DFT (r2SCAN) run on B2 ScCd (Pm-3m), (111) facet finished: E_vac − EF = 3.43 eV
DFT (r2SCAN) run on Ga(OH)₃ (R-3) finished: effective mass of electrons in the (001) plane = 0.39 m_e, me* along c = 0.38 m_e
DFT (r2SCAN) run on KNa₂Au₃SbP (R3m), +0.8% biaxial strain in the (0001) plane (remark: without LO-TO splitting) finished: ω_max(Γ) = 330 cm⁻¹
TASK run on Ti₃Sn₇O₂₀ (Cmmm) finished: calculated Eg = 2.85 eV
DFT (r2SCAN) run on C15 HfNi₂, (100) facet, terminated by half a plane of Hf, with 2 Ni beneath finished: outward relaxation of surface Hf atoms relative to the slab center = -0.35 Å
DFT (PBEsol) run on Mg₄CoNiO₆ (C2/m) finished: isotropic aggregate VP = 8.159 km s⁻¹, transverse sound velocity vt of the polycrystalline aggregate = 4.665 km s⁻¹, Debye characteristic temperature from elastic data = 735.7 K
r2SCAN+rVV10 run on C7H7ClN2 (Cc) finished: C 2p PDOS per atom integrated over occupied states = 2.8, carbon 2p band centre (filled states only, valence band top at zero) = -4.36 eV, H 1s PDOS per atom integrated over occupied states = 0.6, hydrogen 1s band centre (filled states only, valence band top at zero) = -5.82 eV, N 2p PDOS per atom integrated over occupied states = 3.7, nitrogen 2p band centre (filled states only, valence band top at zero) = -5.03 eV
PET-OMat-S (machine-learned potential) run on NaO₃ (sodium ozonide) (P2₁), +0.5% uniaxial strain along [001] finished: lowest zone-center optical phonon frequency (negative if imaginary) = 87.20 cm⁻¹
r2SCAN+U run on WO(AsO4) (C2/c) finished: magnetization M = 0.00 μB per atom
r2SCAN+rVV10 with HSE06 band edges run on In₂O₃(100)/Rb₂PtCl₆(100) heterojunction finished: valence band offset (In₂O₃ relative to Rb₂PtCl₆) = -0.102 eV, conduction band offset (In₂O₃ relative to Rb₂PtCl₆) = -0.514 eV
DFT (r2SCAN) run on Nb₃Al₂N (P4₁32), (111) facet, terminated by Nb (out of Nb₃N), with Al beneath finished: E_vac − EF = 4.07 eV
DFT (r2SCAN) run on Hf₂MoB₂ (P4/mbm) finished: shortest B–B bond length = 1.84 Å, NN Hf–B separation = 2.52 Å, NN Mo–B separation = 2.58 Å
r2SCAN+rVV10 run on LaSnBi (P4/nmm), partner: MgO(001) finished: work of adhesion Wad on MgO(001) (r2SCAN+rVV10) = 0.47 J/m²
DFT (r2SCAN) run on BaRhPdSn₂ (I-4m2) finished: E_form = -0.67 eV/atom
r2SCAN+rVV10 run on KDyS₂ (R-3m) finished: one-dimensional r.m.s. amplitude of vibration of potassium atoms at 0 K = 0.059 Å, one-dimensional r.m.s. amplitude of vibration of dysprosium atoms at 0 K = 0.034 Å, one-dimensional r.m.s. amplitude of vibration of sulfur atoms at 0 K = 0.051 Å
DFT (r2SCAN) run on PbHfGeO₅ (C2/c) finished: lead electric field gradient (Vzz) = -31.5 ×10²¹ V/m², EFG asymmetry parameter η at the Pb site = 0.89, hafnium electric field gradient (Vzz) = -31.1 ×10²¹ V/m², EFG asymmetry parameter η at the Hf site = 0.59, Hf NQCC (absolute value) = 2535 MHz, frequency of the uppermost Hf NQR line = 523 MHz
DFT (r2SCAN) run on Ag₇Al (P4/mmm) finished: Ag 4d PDOS per atom integrated over occupied states = 9.8, silver 4d band centre (filled states only, Fermi level at zero) = -5.00 eV, Al 3p PDOS per atom integrated over occupied states = 2.6, aluminum 3p band centre (filled states only, Fermi level at zero) = -3.53 eV
HSEsol+SOC run on Zr₄TaC₅ (I4/m) finished: calculated Eg = 0.00 eV
DFT (PBEsol) run on TaCu₃ (P-6m2) finished: E_form = 0.19 eV/atom
DFT (r2SCAN) run on Y₂GeO₄(CO₃) (P-1) finished: elastic constant C11 = 234 GPa, elastic constant C12 = 63.8 GPa, elastic constant C13 = 90.6 GPa, elastic constant C22 = 232 GPa, elastic constant C23 = 90.3 GPa, elastic constant C33 = 225 GPa
DFT (r2SCAN) run on CaLaSn₂ (Amm2) finished: calculated Eg = 0.00 eV
DFT (r2SCAN) run on YNi4As2 (R-3m) finished: E_form = -0.59 eV/atom
r2SCAN with HSE06's shift run on Si/Ti-doped Al₂O₃ glass (16 cation % Si and 5 cation % Ti) (remark: a learned potential made the glass) finished: calculated Tauc gap = 4.255 eV, refractive index at a wavelength of 633 nm = 1.693
r2SCAN+D3(BJ) run on TaSeS (R3m), R3m order with 15% unlike pairs finished: unit-cell edge length a = 3.384 Å, c-axis lattice parameter = 75.15 Å, calculated density = 7.808 g/cc, nearest-neighbor distance averaged over all atoms = 2.530 Å
DFT (r2SCAN) run on Mn₆FeSnN₂ (P4/mmm) finished: incompressibility = 125 GPa
DFT (r2SCAN) run on MgCu₅Au₆ (Immm) finished: elastic constant C44 = 69.2 GPa, elastic constant C55 = 13.6 GPa, elastic constant C66 = 68.4 GPa
HISS run on RuB₂ (ruthenium diboride) (Pmmn), +2.25% shear strain between [001] and [100] (remark: without LO-TO splitting) finished: ω_max(Γ) = 878 cm⁻¹
DFT (r2SCAN) run on WMnRh₆ (P4/mmm) finished: ρλ along the worst axis = 10.3 ×10⁻¹⁶ Ω m², transport spin polarization Pt = 4 %
r2SCAN+U+rVV10 run on CsIn₂VCl₆ (P2₁/c) finished: E_form = -1.45 eV/atom
DFT (PBEsol) run on ZnZrO₃ (zinc zirconate) (R3c) (remark: without LO-TO splitting) finished: ω_max(Γ) = 728 cm⁻¹
r2SCAN+rVV10 run on δ-NbN(100) with a SiTe₂(01-11) overlayer finished: ideal work of separation = 1.37 J/m², shortest nearest-neighbour distance across the interface = 2.66 Å, ΔΦ (SiTe₂ relative to NbN) = 2.03 eV
r2SCAN+rVV10 with HSE06 band edges run on CaF₂(110)/Ca₃WO₆(001) heterojunction finished: valence band offset (CaF₂ relative to Ca₃WO₆) = -2.88 eV, conduction band offset (CaF₂ relative to Ca₃WO₆) = 1.99 eV